Simulation summary

ordered HgTe0.75S0.25 (P-4m2, #115) was studied in r²SCAN with spin–orbit coupling (remark: The undoped crystal's own electrons and holes change the coefficient by 10 μV/K or more up to 10¹⁹ per cm³ at 300 K, up to 10²⁰ at 600 K and up to 10²⁰ at 900 K, and the second set's often at heavier doping and lower temperature too. Those values, of which some even have their sign reversed, hang on the gap, and on giving electrons and holes the same relaxation time. r2SCAN usually makes a gap too narrow), where its thermopower S (undoped, T = 300 K) equals -54 uV/K, its thermopower S (undoped, T = 600 K) equals -58 uV/K and its thermopower S (undoped, T = 900 K) equals -58 uV/K. Within r2SCAN, Na2TiO3 (C2/c, #15) is found to have an energy above hull (E_hull) of 0.0 meV atom⁻¹, a cohesive energy per atom of 5.22 eV per atom and a ρ of 2.96 g/cm3. Measurements on Na2TiO3 (phase not stated) find a density of 3.19 g/cm³. LiAlP2Se6 (C2) was studied in HSE06, where its computed minimum vertical gap between the valence and conduction bands equals 2.87 eV and its computed energy gap including spin-orbit interaction equals 2.77 eV. AuSn4Te2Se (P2/m, #10) was studied in r²SCAN+rVV10, where its imaginary dielectric function ε2 (interband only) at 0.5 eV equals 67, its imaginary dielectric function ε2 (interband only) at 0.75 eV equals 47, its imaginary dielectric function ε2 (interband only) at 1 eV equals 47, its imaginary dielectric function ε2 (interband only) at 1.25 eV equals 43, its imaginary dielectric function ε2 (interband only) at 1.5 eV equals 37 and its imaginary dielectric function ε2 (interband only) at 2 eV equals 30. The (10-17) surface of Ca3Ni3Au2 (R-3m) (no spin) was studied in r2SCAN, where its surface energy γ equals 0.9 J/m^2. Within r²SCAN+rVV10 with HSE06 band edges, an As substitutional on Se in lead diselenide (Pa-3, #205) is found to have a (1-/0) CTL above the VBM of 0.01 eV, a (1-/0) CTL below the CBM of 0.91 eV, a (2-/1-) CTL above the VBM of 0.03 eV, a (2-/1-) CTL below the CBM of 0.89 eV, a (3-/2-) CTL above the VBM of 0.06 eV and a (3-/2-) CTL below the CBM of 0.86 eV. Within r2SCAN, ordered SrAu2Sn0.5Si1.5 (P-4m2, #115) is found to have a reflectance at 450 nm of 46 %, a reflectance at 550 nm of 44 %, a reflectance at 633 nm of 52 % and a reflectance at 650 nm of 53 %. Y7Pt2Se2 (Imm2, #44) was studied in r2SCAN, where its bulk elastic modulus equals 69 GPa.